DFT results

crystal; symmetry; functional; result
Sn4AuNi2; R-3m, no. 166; PET-OMat-S (machine-learned potential); "volume of the unit cell (hexagonal axes, 21 atoms) 427.3 Å³; volume per atom 20.35 Å³"
chalcopyrite GaCuS2; -; r²SCAN; "unit cell volume 300.8 Å³; number of formula units Z 4"
CaBiO5P; P2_1/c, no. 14; r2SCAN+rVV10; unit cell volume (Z = 4) 439.0 Å³
PbSn6Si3; Cm, no. 8; GGA-PBEsol; "unit cell volume 603.2 Å³; number of formula units Z 2; volume per atom 30.16 Å³"
Li3BN2; P2_1/c, no. 14; r2SCANh; cell volume (Z = 4) 221.3 Å³
SnGeSi8; R3m, no. 160; SevenNet-0 (machine-learned potential); cell volume V (hexagonal axes, 30 atoms) 655.7 Å³
Mg12RbCs2As9; Cmmm, no. 65; HSE; "volume of the unit cell 1288 Å³; number of atoms in the cell 48; volume per atom 26.83 Å³"
CdAu2SiS3Te; Cm, no. 8; r2SCAN+SOC; "cell volume V 384.1 Å³; number of formula units Z 2"
MoV3; Cmcm, no. 63; GGA-PBEsol; "cell volume 215.8 Å³; number of formula units Z 4"
In5AlP3As3; Cm, no. 8; PET-OMAD-S (machine-learned potential); unit cell volume (Z = 2) 619.0 Å³
Fe4Y4B3C; I4mm, no. 107; HSE; "cell volume V 378.8 Å³; number of formula units Z 2; volume per atom 15.79 Å³"
Hf2Ho6N7; Fm-3m, no. 225; r²SCAN; "unit cell volume 861.6 Å³; number of atoms in the cell 60; volume per atom 14.36 Å³"
HgPd6Th; P4/mmm, no. 123; r²SCAN; "volume of the conventional unit cell (Z = 1) 138.6 Å³; volume per atom 17.32 Å³"
CuCo2O4H; P2_1/m, no. 11; r²SCAN; "cell volume 280.3 Å³; number of atoms in the cell 32; volume per atom 8.760 Å³"
RbAlP; C2/m; PET-MAD-S 1.6 (machine-learned potential); unit-cell volume (12 atoms) 312.1 Å³
Hf2Ni; Fm-3m, no. 225; r²SCAN; cell volume (12 atoms) 236.2 Å³
Cd3LiKO4; Cm, no. 8; r²SCAN; "volume of the conventional unit cell 270.5 Å³; number of formula units Z 2; volume per atom 15.03 Å³"
InHfMg2; P4/mmm, no. 123; r²SCAN; "cell volume 84.06 Å³; number of formula units Z 1"
Ru2MnMo3; P4/mmm, no. 123; MACE-MPA-0 (machine-learned potential); cell volume (Z = 1) 85.81 Å³
SrSbSe3; R-3, no. 148; PBE+D3(BJ); "cell volume (hexagonal axes) 946.8 Å³; number of formula units Z 6; volume per atom 31.56 Å³"
ErCsS2; R-3m, no. 166; r2SCAN+rVV10; "volume of the unit cell (hexagonal axes) 335.0 Å³; number of formula units Z 3"
ZnCs2Cl4F; P4/mmm, no. 123; HSE03; "cell volume 255.1 Å³; number of formula units Z 1; volume per atom 31.88 Å³"
spinel Co2ZnS4; -; RPBE; "unit cell volume 919.3 Å³; number of atoms in the cell 56"
Ga3NPAs; Cm, no. 8; GGA-PBEsol; "cell volume 209.8 Å³; number of atoms in the cell 12; volume per atom 17.48 Å³"
V2CrI6; C2/m, no. 12; r2SCAN+rVV10; unit cell volume (Z = 2) 580.0 Å³
tetragonal RbH2PO4; -; r²SCAN; "unit cell volume (Z = 4) 416.3 Å³; volume per atom 13.01 Å³"
In2Ir2Ac; I4/mmm, no. 139; r2SCAN+rVV10; "cell volume 225.8 Å³; number of formula units Z 2; volume per atom 22.58 Å³"
Co2GeO6; C2/m, no. 12; r²SCAN; "cell volume 168.8 Å³; number of atoms in the cell 18; volume per atom 9.380 Å³"
Cs2RbRhCl6; Fm-3m; WC; "conventional cell volume 1224 Å³; number of atoms in the cell 40; volume per atom 30.60 Å³"
gamma-CuI; F-43m; GFN1-xTB (tight binding); conventional cell volume (Z = 4) 237.5 Å³
InCoY2; Cmcm, no. 63; PET-OMat-S (machine-learned potential); "volume of the unit cell 384.2 Å³; number of atoms in the cell 16"
TeSe5; C2, no. 5; GGA-PBEsol; "unit cell volume 301.9 Å³; number of atoms in the cell 12; volume per atom 25.16 Å³"